Formula, Space group, Functional, Result
orthorhombic CaPtPb, "Pnma, No. 62", r²SCAN, convex hull distance ΔE_hull 0.0 meV atom⁻¹; cohesion energy 4.33 eV per atom; density of states at the Fermi level 0.48 per eV per atom; bare Sommerfeld coefficient 3.42 mJ/(mol K²); density 10.38 g cm⁻³; formation energy E_f calculated with spin–orbit coupling (SOC) -0.772 eV per atom
BaS2, C2/c, r2SCAN+rVV10, Cv(50 K) 26.7 J/(mol K); Cv(100 K) 49.8 J/(mol K); Cv(200 K) 64.8 J/(mol K); Cv(298 K) 69.6 J/(mol K); Cv(600 K) 73.5 J/(mol K); Cv(1000 K) 74.4 J/(mol K)